Simulation summary

Q: What does PBEsol give for tetragonal TiNi2Ga in P4/mmm, no. 123?
A: The conventional cell volume (4 atoms) is 50.32 Å³ and the volume per atom is 12.58 Å³.

Q: What does r2SCAN give for cubic titanium dioxide (TiO2) in Fd-3m, no. 227?
A: The conventional cell volume (Z = 8) is 581.3 Å³ and the volume per atom is 24.22 Å³.

Task: estimate the r2SCAN result for hexagonal Ca6Ir5Al7 in P6_3/mcm, no. 193.
Answer: conventional cell volume 669.6 Å³, number of atoms in the cell 36 and volume per atom 18.60 Å³

Q: What does r2SCAN give for orthorhombic CeCoSi3 in Fmm2, no. 42?
A: The conventional cell volume (Z = 4) is 317.7 Å³.

Q: What does BLYP give for Hg4Zn4Se7Te in P3m1?
A: The conventional cell volume (16 atoms) is 461.7 Å³.

Q: What does SevenNet-l3i5 (machine-learned potential) give for tetragonal Y2AsPO8 in I-4m2, no. 119?
A: The conventional cell volume is 312.3 Å³ and the number of atoms in the cell is 24.

Q: What does r2SCAN give for trigonal ScInTeO6 in P321, no. 150?
A: The conventional cell volume is 327.0 Å³ and the number of formula units Z is 3.

Task: estimate the r2SCAN result for BaMgSe2 in Pnma.
Answer: conventional cell volume (16 atoms) 477.9 Å³

Q: What does HSE06+D3 give for rhombohedral Pt3NiS8 in R-3m, no. 166?
A: The conventional cell volume (hexagonal axes) is 690.2 Å³, the number of atoms in the cell is 36 and the volume per atom is 19.17 Å³.

Task: estimate the r2SCAN result for Y3Zr7Si8 in P1.
Answer: conventional cell volume 356.6 Å³ and number of atoms in the cell 18

Task: estimate the PBE0 result for rhombohedral Be6ZnS2Se5 in R3m, no. 160.
Answer: conventional cell volume (hexagonal axes, 42 atoms) 716.3 Å³

Task: estimate the r2SCAN result for Mg2AgZn3 in R-3m.
Answer: conventional cell volume (hexagonal axes) 299.8 Å³, number of formula units Z 3 and volume per atom 16.65 Å³

Q: What does PBE give for cubic Th3Pt3As4 in I-43d, no. 220?
A: The conventional cell volume is 885.6 Å³ and the number of atoms in the cell is 40.

Q: What does r2SCAN give for cubic Li2InSb in Fm-3m, no. 225?
A: The conventional cell volume (Z = 4) is 336.3 Å³.

Task: estimate the PBEsol result for orthorhombic NbVNi8 in Pmmm, no. 47.
Answer: conventional cell volume 112.4 Å³ and number of atoms in the cell 10

Q: What does PBE+D3(BJ) give for trigonal Sn2S3Se in P3m1, no. 156?
A: The conventional cell volume is 279.2 Å³ and the number of formula units Z is 2.

Q: What does r2SCAN give for orthorhombic Eu3Pb7 in Cmmm, no. 65?
A: The conventional cell volume is 606.0 Å³ and the number of atoms in the cell is 20.

Task: estimate the HSE06 result for pyrite-type ZnSe2 in Pa-3.
Answer: conventional cell volume (12 atoms) 252.0 Å³

Task: estimate the LDA result for monoclinic AgHg2InS4 in Cm, no. 8.
Answer: conventional cell volume 384.2 Å³ and number of atoms in the cell 16

Q: What does r2SCAN give for orthorhombic Hf2PdZn3 in Fmmm, no. 69?
A: The conventional cell volume (48 atoms) is 794.9 Å³.

Task: estimate the r2SCAN result for tetragonal FeZn in P4/mmm, no. 123.
Answer: conventional cell volume (Z = 1) 25.02 Å³

Task: estimate the r2SCAN result for Nb10AgAu in C2/m.
Answer: conventional cell volume (24 atoms) 428.7 Å³ and volume per atom 17.86 Å³

Q: What does PET-OMat-S (machine-learned potential) give for rhombohedral Al8PAs7 in R3m, no. 160?
A: The conventional cell volume (hexagonal axes) is 1114 Å³ and the number of formula units Z is 3.

Q: What does r2SCAN give for monoclinic Zr6N5 in C2/m, no. 12?
A: The conventional cell volume (22 atoms) is 290.6 Å³.